First-principles data

Calculations on ScTe3 (P21/m, no. 11) with r²SCAN+D3(BJ) yield a conventional cell volume (Z = 2) of 223.0 Å³.

With DFT-LDA, we obtain for BaPd(IO3)4 (P1) a cell volume (Z = 1) of 266.4 Å³.